Computed values

Task: estimate the PBEsol+DMFT result for orthorhombic LaFeAl4 in Pmma, orthorhombic.
Answer: electronic heat capacity coefficient 9.216 mJ/(mol K²)

Q: What does PBEsol+DMFT give for hexagonal titanium diboride (TiB2)?
A: The electronic heat capacity coefficient is 1.068 mJ/(mol K²).
As measured, it has a Sommerfeld coefficient of 1.08 mJ/(mol K²).

Task: estimate the PBEsol+DMFT result for tetragonal RuCuAl3 in I4mm, tetragonal.
Answer: electronic heat capacity coefficient 3.195 mJ/(mol K²)

Task: estimate the PBEsol+DMFT result for trigonal FeTaCSe2 in P3m1, trigonal.
Answer: electronic heat capacity coefficient 5.470 mJ/(mol K²)

Task: estimate the PBEsol+DMFT result for MoCo5Pt6 in Immm.
Answer: electronic heat capacity coefficient 164.5 mJ/(mol K²)

Task: estimate the PBEsol+DMFT result for trigonal NbSnS2Se2 in P-3m1, trigonal ((0001) in-plane biaxial strain of -0.5%).
Answer: electronic heat capacity coefficient 6.558 mJ/(mol K²)

Task: estimate the PBEsol+DMFT result for monoclinic CoNiAlSi2 in P2/m, monoclinic (superlattice with 1/1 periodicity).
Answer: electronic heat capacity coefficient 3.335 mJ/(mol K²)

Task: estimate the PBEsol+DMFT result for Co4CO in Fdd2.
Answer: electronic heat capacity coefficient 72.72 mJ/(mol K²)

Task: estimate the PBEsol+DMFT result for the (010) surface of RuIr2Co in Cm (4.0 Å film).
Answer: electronic heat capacity coefficient 37.036 mJ/(mol K²)

Q: What does PBEsol+DMFT give for trigonal Nb3TiC2Ge2 in P3m1, trigonal?
A: The electronic heat capacity coefficient is 11.888 mJ/(mol K²).

Q: What does PBEsol+DMFT give for WPt2Co in Cmcm (at 4 GPa)?
A: The electronic heat capacity coefficient is 15.696 mJ/(mol K²).

Task: estimate the PBEsol+DMFT result for tetragonal Ti2FeIr2PdZn2 in P-4m2, tetragonal.
Answer: electronic heat capacity coefficient 4.160 mJ/(mol K²)